Simulation summary

When orthorhombic ScAgSbS4 (Imma, no. 74) is calculated with r2SCAN, the principal component of the electric field gradient at the antimony site is -4.15 ×10²¹ V/m², the EFG asymmetry (Sb) is 0.50, the magnitude of the Sb quadrupole coupling constant is 54.5 MHz and the maximum antimony nuclear quadrupole resonance (NQR) frequency is 15.6 MHz.